Computed values

According to r2SCAN meta-GGA, In3O4 (space group Fd-3m) has a net magnetic moment of 0.00 μB/formula unit.
According to r2SCAN meta-GGA, Mn5Al8 (space group I4/m) has a net magnetic moment of 13.88 μB per formula unit.
At the r2SCAN meta-GGA level, Sc3AsS2 (space group P-3m1) shows a magnetic moment of 0.00 μB per formula unit.
At the r2SCAN meta-GGA level, RbNaBe2F6 (space group P-1) shows a magnetic moment of 0.00 μB per formula unit.